Computed values

Sr8SbAs5 (I-4)
functional: r2SCAN+rVV10
formation energy: -1.30 eV/atom

AlGa₃P₄ (I4̄2m, tetragonal), negative charge carriers (e⁻)
functional: HSE06 + spin-orbit coupling
highest power factor over relaxation time (300 K): 13 ×10¹⁰ W/(m K² s)
highest power factor over relaxation time (600 K): 37 ×10¹⁰ W/(m K² s)
highest power factor over relaxation time (900 K): 79 ×10¹⁰ W/(m K² s)

YAP (AlO₃Y), Mg-for-Y substitution (Mg_Y)
functional: HSE
transition level above valence band (+1/-1): 0.84 eV
transition level below conduction band (+1/-1): 6.59 eV

LaIrZnAl (R3m)
functional: r²SCAN
unscreened plasma energy of free electrons: 4.18 eV
least unscreened plasma energy over polarisations: 2.86 eV
lowest plasmon: 13.06 eV
plasmonic quality −ε1/ε2 at 633 nm: 0.60
sunlight absorbed by an opaque piece: 41 %
daylight through a 10 nm film: 38 %

PtF4 (Fdd2)
functional: r²SCAN
bulk over shear modulus: 2.11
longitudinal sound speed: 3.12 km/s
transverse sound speed: 1.68 km/s
mean sound speed: 1.88 km/s
Debye temperature: 240 K
minimum lattice thermal conductivity: 0.66 W/(m K)

AlGa₂In₂Sb₅ (R3m, rhombohedral)
functional: PET-OMat-S (machine-learned potential)
lowest optical phonon at the zone centre (negative if imaginary): 26.33 cm⁻¹

AgBaS₅ (C2/c, monoclinic)
functional: r2SCAN+rVV10
reflectance (450 nm): 20 %
reflectance (550 nm): 17 %
reflectance (633 nm): 15 %
reflectance (650 nm): 14 %

CsNdO2 (P63/mmc), holes
functional: HSE
highest power factor over relaxation time (300 K): 30 ×10¹⁰ W/(m K² s)
highest power factor over relaxation time (600 K): 42 ×10¹⁰ W/(m K² s)
highest power factor over relaxation time (900 K): 44 ×10¹⁰ W/(m K² s)